| Formula | Symmetry | Case | Theory | Remark | Result | experiment |
|---|---|---|---|---|---|---|
| K2Ru(NO)(NO2)2Cl3 | P21/m | - | r2SCANh | - | formation energy -0.95 eV per atom | - |
| GeSF2 | I-4m2, No. 119 | start: r²SCAN | G0W0 from r2SCAN | - | least direct gap by G0W0 from r2SCAN 3.02 eV; excess of the least direct gap over the band gap by G0W0 from r2SCAN 0.23 eV | - |
| Sc2Os | I4/mmm, No. 139 | - | PBEsol with the coupling to phonons | - | Sommerfeld coefficient γ 2.78 mJ/(mol K²) | - |
| MgCu2Ag | Pmmn | - | PBEsol | - | magnetic moment 0.00 μB per atom | - |
| Cs5GdO4 | I-4, No. 82 | - | PBE | - | largest atomic moment 6.74 μB; magnetisation 0.27 T; lead of parallel spins over the best other order 0.0 meV per magnetic atom | - |
| TiTaAl2 | P4/mmm, No. 123 | - | r2SCAN | - | resistivity times mean free path, ρλ (mean over directions) 10.38 10⁻¹⁶ Ω m²; resistivity times mean free path, ρλ (in the basal plane) 9.895 10⁻¹⁶ Ω m²; resistivity times mean free path, ρλ (along c) 11.51 10⁻¹⁶ Ω m²; Poisson's ratio (Hill average) 0.263; longitudinal speed of sound in a polycrystal 5.892 km/s; transverse speed of sound in a polycrystal 3.340 km/s | - |
| HF with added CF₃CO₂H (10000 Pa, 240 °C) | - | - | B3LYP-D3(BJ) saddle energies with OrbMol vibrations in Eyring rates | the pressure is the additive's, beside 1,000 Pa of HF | helper's share of the nitride's rate 0.98; log10 of the nitride's etch rate in nm/min -1.20; log10 of the selectivity for nitride 4.70 | - |
| FeSe | P4/nmm | sheet, 1 layer | rev-vdW-DF2 | doubtful | cleavage energy 0.38 J/m² | - |
| BaPb2S3 | C2/m, No. 12 | - | r2SCAN+rVV10 | - | magnetic moment 0.00 μB per atom | - |
| zinc-blende cadmium telluride | - | +1.5% uniaxial strain parallel to [001] | PBEsol+D3(BJ) | - | theoretical band gap 0.64 eV | unstrained CdTe (F-43m): band gap 1.45 eV (bulk) |
| BiMgO2I | P4mm, No. 99 | - | PBE | - | formation energy -1.58 eV per atom | - |
| Li5GeSi | R3m, No. 160 | - | anisotropic Eliashberg theory in PBEsol | - | superconducting temperature by anisotropic Eliashberg theory 0.0 K | - |